Calculated properties

Task: estimate the r2SCAN+U result for CuZn2WO6 [P21/c].
Answer: magnitude of the Zn quadrupole coupling constant 11.9 MHz, highest Zn NQR frequency 3.30 MHz, principal EFG component V_zz at the W site 16.7 ×10²¹ V/m² and EFG asymmetry parameter η at the W site 0.27

Task: estimate the r2SCAN+rVV10 result for TlYIn2Cl6 [P21/c].
Answer: magnitude of the In quadrupole coupling constant 29.3 MHz and highest In NQR frequency 4.73 MHz

Task: estimate the r²SCAN result for Sc2Pd4GaSn [R-3m].
Answer: magnitude of the Ga quadrupole coupling constant 5.95 MHz, highest Ga NQR frequency 2.98 MHz, principal EFG component V_zz at the Sn site -0.27 ×10²¹ V/m² and EFG asymmetry parameter η at the Sn site 0.00

Q: What does r²SCAN give for Sr3ZnTc2O9 [P-3m1]?
A: The magnitude of the Tc quadrupole coupling constant is 14.0 MHz and the highest Tc NQR frequency is 2.32 MHz.

Q: What does r²SCAN give for V2CoRh [P4/mmm]?
A: The magnitude of the Co quadrupole coupling constant is 5.15 MHz, the highest Co NQR frequency is 1.10 MHz, the principal EFG component V_zz at the Rh site is 6.06 ×10²¹ V/m² and the EFG asymmetry parameter η at the Rh site is 0.00.

Q: What does r²SCAN give for NdPdSb [P63/mmc]?
A: The magnitude of the Sb quadrupole coupling constant is 101 MHz and the highest Sb NQR frequency is 30.4 MHz.

Q: What does r²SCAN give for LaCuZn2 [Cmcm]?
A: The magnitude of the Cu quadrupole coupling constant is 42.4 MHz, the highest Cu NQR frequency is 21.2 MHz, the principal EFG component V_zz at the Zn site is 2.35 ×10²¹ V/m², the EFG asymmetry parameter η at the Zn site is 0.93, the magnitude of the Zn quadrupole coupling constant is 6.94 MHz and the highest Zn NQR frequency is 1.86 MHz.

Q: What does r²SCAN give for BaVS3 [Pnma]?
A: The magnitude of the V quadrupole coupling constant is 11.2 MHz and the highest V NQR frequency is 2.40 MHz.

Q: What does r²SCAN give for SrCa2PdPt6B2 [R-3m]?
A: The magnitude of the Ca quadrupole coupling constant is 0.299 MHz, the highest Ca NQR frequency is 0.064 MHz, the principal EFG component V_zz at the Pd site is -10.6 ×10²¹ V/m², the EFG asymmetry parameter η at the Pd site is 0.00, the magnitude of the Pd quadrupole coupling constant is 169 MHz and the highest Pd NQR frequency is 50.6 MHz.

Q: What does r²SCAN give for Ca2Pt7AlSi3 [I-4m2]?
A: The magnitude of the Al quadrupole coupling constant is 0.550 MHz and the highest Al NQR frequency is 0.165 MHz.

Q: What does r²SCAN give for Na3NiRh3S8 [R-3m]?
A: The magnitude of the Ni quadrupole coupling constant is 3.32 MHz, the highest Ni NQR frequency is 1.66 MHz, the principal EFG component V_zz at the Rh site is 3.32 ×10²¹ V/m² and the EFG asymmetry parameter η at the Rh site is 0.81.

Task: estimate the r²SCAN result for RbSr2SbO5 [Immm].
Answer: magnitude of the Sr quadrupole coupling constant 37.5 MHz, highest Sr NQR frequency 6.17 MHz, principal EFG component V_zz at the Sb site 16.5 ×10²¹ V/m², EFG asymmetry parameter η at the Sb site 0.36, magnitude of the Sb quadrupole coupling constant 217 MHz and highest Sb NQR frequency 63.5 MHz

Task: estimate the r2SCAN+U result for CrV2O6 [C2/m].
Answer: magnitude of the V quadrupole coupling constant 9.08 MHz and highest V NQR frequency 1.77 MHz

Task: estimate the r²SCAN result for Ti4InAlC2 [P-6m2].
Answer: magnitude of the Al quadrupole coupling constant 16.5 MHz, highest Al NQR frequency 4.95 MHz, principal EFG component V_zz at the C site 0.27 ×10²¹ V/m² and EFG asymmetry parameter η at the C site 0.00

Task: estimate the r²SCAN result for LaMgCu2Si2 [P-3m1].
Answer: magnitude of the Mg quadrupole coupling constant 0.400 MHz, highest Mg NQR frequency 0.120 MHz, principal EFG component V_zz at the Cu site 2.62 ×10²¹ V/m², EFG asymmetry parameter η at the Cu site 0.00, magnitude of the Cu quadrupole coupling constant 13.9 MHz and highest Cu NQR frequency 6.96 MHz

Task: estimate the r²SCAN result for orthorhombic Cu2GeSe3.
Answer: magnitude of the Ge quadrupole coupling constant 30.4 MHz and highest Ge NQR frequency 4.86 MHz

Task: estimate the r²SCAN result for La2Pt4Zn3In [P-4m2].
Answer: magnitude of the In quadrupole coupling constant 122 MHz and highest In NQR frequency 20.3 MHz

Task: estimate the r2SCAN+U result for KMn(CO3)F [P-6c2].
Answer: magnitude of the Mn quadrupole coupling constant 5.18 MHz, highest Mn NQR frequency 1.55 MHz, principal EFG component V_zz at the C site 2.96 ×10²¹ V/m², EFG asymmetry parameter η at the C site 0.00, principal EFG component V_zz at the O site 12.0 ×10²¹ V/m² and EFG asymmetry parameter η at the O site 0.69

Task: estimate the r²SCAN result for ScMnSn [P-62m].
Answer: magnitude of the Mn quadrupole coupling constant 17.1 MHz and highest Mn NQR frequency 4.60 MHz

Q: What does r²SCAN give for CoNi2InC [P4/mmm]?
A: The magnitude of the Ni quadrupole coupling constant is 8.32 MHz, the highest Ni NQR frequency is 4.19 MHz, the principal EFG component V_zz at the In site is 1.91 ×10²¹ V/m², the EFG asymmetry parameter η at the In site is 0.00, the magnitude of the In quadrupole coupling constant is 35.6 MHz and the highest In NQR frequency is 5.94 MHz.

Q: What does r²SCAN give for Ti2PdCu [P4/mmm]?
A: The magnitude of the Pd quadrupole coupling constant is 58.1 MHz, the highest Pd NQR frequency is 17.4 MHz, the principal EFG component V_zz at the Cu site is -2.19 ×10²¹ V/m², the EFG asymmetry parameter η at the Cu site is 0.00, the magnitude of the Cu quadrupole coupling constant is 11.7 MHz and the highest Cu NQR frequency is 5.84 MHz.

Q: What does r²SCAN give for Hf3Ti2In [Cmmm]?
A: The magnitude of the In quadrupole coupling constant is 49.0 MHz and the highest In NQR frequency is 8.01 MHz.

Q: What does r²SCAN give for Mg2ZrGa [P4/mmm]?
A: The magnitude of the Zr quadrupole coupling constant is 13.6 MHz, the highest Zr NQR frequency is 4.08 MHz, the principal EFG component V_zz at the Ga site is 8.05 ×10²¹ V/m², the EFG asymmetry parameter η at the Ga site is 0.00, the magnitude of the Ga quadrupole coupling constant is 33.3 MHz and the highest Ga NQR frequency is 16.6 MHz.

Q: What does r2SCAN+rVV10 give for CsRb2PaCl8 [P2/m]?
A: The magnitude of the Rb quadrupole coupling constant is 17.2 MHz and the highest Rb NQR frequency is 9.03 MHz.

Task: estimate the r2SCAN+rVV10 result for BaHI [P4/nmm].
Answer: magnitude of the H quadrupole coupling constant 0.0039 MHz, highest H NQR frequency 0.0029 MHz, principal EFG component V_zz at the I site 0.86 ×10²¹ V/m², EFG asymmetry parameter η at the I site 0.00, magnitude of the I quadrupole coupling constant 14.3 MHz and highest I NQR frequency 4.29 MHz

Q: What does r²SCAN give for Sc5CuIn3 [P63/mcm]?
A: The magnitude of the In quadrupole coupling constant is 207 MHz and the highest In NQR frequency is 32.1 MHz.

Q: What does r²SCAN give for Ca8MgPd2 [C2/m]?
A: The magnitude of the Pd quadrupole coupling constant is 36.7 MHz and the highest Pd NQR frequency is 10.7 MHz.

Task: estimate the r²SCAN result for La5Sc4Ga4 [I4/m].
Answer: magnitude of the Ga quadrupole coupling constant 14.8 MHz and highest Ga NQR frequency 7.42 MHz

Task: estimate the r²SCAN result for IrPdZnSn [I-4m2].
Answer: magnitude of the Zn quadrupole coupling constant 7.23 MHz, highest Zn NQR frequency 2.17 MHz, principal EFG component V_zz at the Sn site -6.47 ×10²¹ V/m² and EFG asymmetry parameter η at the Sn site 0.00

Task: estimate the r²SCAN result for Ca2Ag3AlSn4 [P-4m2].
Answer: magnitude of the Al quadrupole coupling constant 3.68 MHz and highest Al NQR frequency 1.11 MHz

Task: estimate the r²SCAN result for Sc2ZnSn2 [P4/mbm].
Answer: magnitude of the Zn quadrupole coupling constant 0.435 MHz, highest Zn NQR frequency 0.130 MHz, principal EFG component V_zz at the Sn site -16.9 ×10²¹ V/m² and EFG asymmetry parameter η at the Sn site 0.33

Q: What does r²SCAN give for Zr2Zn2In [P4/mbm]?
A: The magnitude of the Zn quadrupole coupling constant is 6.46 MHz, the highest Zn NQR frequency is 1.77 MHz, the principal EFG component V_zz at the In site is 5.66 ×10²¹ V/m², the EFG asymmetry parameter η at the In site is 0.00, the magnitude of the In quadrupole coupling constant is 106 MHz and the highest In NQR frequency is 17.6 MHz.